{"formula": "RbTl₂MnCl₆", "sg": "No. 14", "xc": "r2SCAN+U+rVV10", "unit cell volume [Å³]": 574.8, "number of atoms in the cell": 20}